{"compound": "BaHfSb2O8", "space_group": "P-3m1", "method": "SevenNet-0 (machine-learned potential)", "unit cell volume (Z = 1) [Å³]": 222.7, "volume per atom [Å³]": 18.56}
{"compound": "Cs₄K₂SbP", "space_group": "No. 187", "method": "PBEsol+D3(BJ)", "unit-cell volume [Å³]": 328.3, "number of formula units Z": 1}
{"compound": "NbPt₃", "space_group": "No. 221", "method": "DFT (PBEsol)", "unit cell volume [Å³]": 61.68, "number of formula units Z": 1}
{"compound": "Sb₂TeSe₂", "space_group": "No. 62", "method": "r2SCAN+rVV10", "unit-cell volume (20 atoms) [Å³]": 615.6}
{"compound": "cubic SrTiO₃", "method": "DFT (LDA)", "unit cell volume [Å³]": 57.41, "number of formula units Z": 1, "volume per atom [Å³]": 11.48}
{"compound": "SrPbMo₂O₈", "space_group": "No. 82", "method": "PET-OMat-S (machine-learned potential)", "unit cell volume [Å³]": 368.2, "number of formula units Z": 2}
{"compound": "orthoferrite TbFeO₃", "method": "B3LYP", "unit cell volume (20 atoms) [Å³]": 232.2}
{"compound": "Ru3IrNi2", "space_group": "P3m1", "method": "PET-OMat-S (machine-learned potential)", "cell volume (Z = 1) [Å³]": 78.58}
{"compound": "Ho₃Ni₆Si₂", "space_group": "No. 229", "method": "DFT (PBE)", "unit cell volume (44 atoms) [Å³]": 666.2}
{"compound": "HfZrPd₂", "space_group": "No. 47", "method": "HISS", "volume of the conventional unit cell [Å³]": 74.10, "number of atoms in the cell": 4, "volume per atom [Å³]": 18.52}
{"compound": "orthorhombic CsSrCl₃", "space_group": "No. 62", "method": "r2SCAN+rVV10", "conventional cell volume [Å³]": 693.2, "number of atoms in the cell": 20, "volume per atom [Å³]": 34.66}
{"compound": "cotunnite-type BaCl₂", "method": "r2SCAN+rVV10", "unit cell volume (12 atoms) [Å³]": 346.9}
{"compound": "Ca₃Pb₆BiSb₂", "space_group": "No. 12", "method": "DFT (r2SCAN)", "unit cell volume (Z = 2) [Å³]": 713.9}
{"compound": "Fe₂RhAu", "space_group": "No. 12", "method": "hybrid DFT (HSE06)", "conventional cell volume [Å³]": 114.5, "number of formula units Z": 2, "volume per atom [Å³]": 14.31}
{"compound": "Y₃RhPt₈", "space_group": "No. 160", "method": "DFT (r2SCAN)", "unit cell volume (hexagonal axes) [Å³]": 652.3, "number of atoms in the cell": 36}
{"compound": "Mo4Se3Te5", "space_group": "Pm", "method": "rev-vdW-DF2", "volume of the unit cell [Å³]": 285.6, "number of formula units Z": 1}
{"compound": "RhAcN", "space_group": "No. 131", "method": "DFT (r2SCAN)", "unit cell volume [Å³]": 116.5, "number of formula units Z": 2}
{"compound": "wolframite-type MgWO₄", "method": "MACE-MPA-0+D3(BJ) (machine-learned potential)", "volume of the conventional unit cell [Å³]": 135.2, "number of atoms in the cell": 12}
{"compound": "BiSc₁₆Ge₁₅O₅₆", "space_group": "No. 166", "method": "DFT (r2SCAN)", "unit-cell volume (hexagonal axes, 264 atoms) [Å³]": 2711}
{"compound": "HgPbSe2", "space_group": "P-4m2", "method": "DFT (r2SCAN)", "volume of the unit cell (4 atoms) [Å³]": 138.1, "volume per atom [Å³]": 34.53}
{"compound": "WMoRu₅Rh", "space_group": "No. 38", "method": "DFT (PBEsol)", "unit cell volume [Å³]": 221.0, "number of formula units Z": 2}
{"compound": "SrPt₂PbGe", "space_group": "No. 129", "method": "DFT (PBEsol)", "cell volume (Z = 2) [Å³]": 217.1}
{"compound": "MnSSe", "space_group": "No. 10", "method": "vdW-DF-C09", "cell volume [Å³]": 108.9, "number of formula units Z": 2}
{"compound": "Pb₂SeTe", "space_group": "No. 166", "method": "DFT (r2SCAN)", "unit cell volume (hexagonal axes, 12 atoms) [Å³]": 384.9}